{"compound": "Cr2Rh3Ir3", "space_group": "Pm", "method": "r²SCAN", "Cr 3d partial density of states at the Fermi level per eV per Cr atom": 1.06, "Rh 4d partial density of states at the Fermi level per eV per Rh atom": 0.79, "Ir 5d partial density of states at the Fermi level per eV per Ir atom": 0.75}
{"compound": "tetragonal ZrTi₂Ga₄", "space_group": "I4/mmm", "method": "r²SCAN", "elastic constant C11 [GPa]": 231, "elastic constant C12 [GPa]": 102, "elastic constant C13 [GPa]": 64.6, "elastic constant C33 [GPa]": 200, "elastic constant C44 [GPa]": 62.3, "elastic constant C66 [GPa]": 126}
{"compound": "rhombohedral Ga₃O₃(PO₄)", "space_group": "R3m", "method": "derived from HSE06 and from an estimate of the branch point (r2SCAN)", "shifted charge neutrality level (CNL) relative to the CBM [eV]": -1.185}
{"compound": "monoclinic (HCl)₂(SeCl₄)", "space_group": "C2/c", "method": "r2SCAN+rVV10", "effective mass of holes at 3° to the c-axis [m₀]": 2.8, "valence-band hole effective mass at an angle of 3° to the reciprocal axis a* [m₀]": 4.0, "b-axis hole mass m_h,b [m₀]": 5.1}
{"compound": "tetragonal V₅WRu₂", "space_group": "I4/mmm", "method": "r²SCAN", "elastic constant C11 [GPa]": 383, "elastic constant C12 [GPa]": 225, "elastic constant C13 [GPa]": 156, "elastic constant C33 [GPa]": 443, "elastic constant C44 [GPa]": 88.2, "elastic constant C66 [GPa]": 120}
{"compound": "rhombohedral La₆RuRh₂Pt", "space_group": "R3", "method": "r²SCAN", "average net Bader charge per La atom [e]": 1.15, "average net Bader charge per Ru atom [e]": -1.78, "average net Bader charge per Rh atom [e]": -1.69, "average net Bader charge per Pt atom [e]": -1.75}
{"compound": "melt-quenched amorphous ITO (In:Sn = 76:24)", "method": "r2SCAN+rVV10", "remark": "a learned potential made the glass", "mass density (ρ) [g/cm^3]": 6.779, "Young's modulus [GPa]": 106.120, "mean cation coordination number": 5.659, "average bond length [Å]": 2.135, "formation energy [eV per atom]": -1.774}
{"compound": "monoclinic La₅YTe₆", "space_group": "C2/m", "method": "r2SCAN+rVV10", "formation energy per atom [eV per atom]": -1.79}